When r-BN (carriers: holes) is calculated with PBEsol, with HSE06's band energies (remark: not converged), the hole mobility μh along the most favorable axis, calculated with full matrix elements is 190 cm2/V·s, the in-plane hole mobility (ab plane of a tetragonal, trigonal or hexagonal crystal) is 190 cm2/V·s and the momentum relaxation time τm for holes is 67 fs.